orthorhombic BF4Tl in No. 62
functional: r2SCAN+rVV10
net moment: 0.00 μB/formula unit

triclinic As2Li4O7 in No. 2
functional: r2SCAN meta-GGA
net moment: 0.00 μB/formula unit

monoclinic AuNiSr3 in No. 12
functional: r2SCAN meta-GGA
net moment: 0.24 μB/formula unit

hexagonal FeSb2Y6 in No. 189
functional: r2SCAN meta-GGA
net moment: 0.53 μB/formula unit

hexagonal GaN3Sr3 in No. 176
functional: HSE06 hybrid DFT
net moment: 0.00 μB/formula unit

tetragonal As3La2LiRh4 in No. 115
functional: r2SCAN meta-GGA
net moment: 0.00 μB/formula unit

tetragonal BaMnO5Sr2 in No. 140
functional: r2SCAN meta-GGA
net moment: 0.00 μB/formula unit

In2Se2S in P61
functional: r2SCAN meta-GGA
net moment: 0.00 μB/formula unit

Ta3S in P4/nmm
functional: r2SCAN+D4
net moment: 0.00 μB/formula unit

tetragonal Te4V5 in No. 87
functional: HSE06 hybrid DFT
remark: doubtful; another spin order may be lower
net moment: 9.00 μB/formula unit

monoclinic Cd5O6Zn in No. 12
functional: HSE06 hybrid DFT
net moment: 0.00 μB/formula unit

Hg3CdCl4 in C2/m
functional: r2SCAN+D4
net moment: 0.00 μB/formula unit

monoclinic CsSe2V in No. 15
functional: HSEsol
net moment: 2.0 μB/formula unit

rhombohedral Ag4GaMn2Sn in No. 166
functional: SCAN
remark: another spin order may be lower
net moment: 8.6 μB/formula unit

tetragonal CrO6W in No. 123
functional: DFT (PBE)
net moment: 0.13 μB/formula unit

tetragonal GeO4Tl4 in No. 114
functional: r2SCAN meta-GGA
net moment: 0.00 μB/formula unit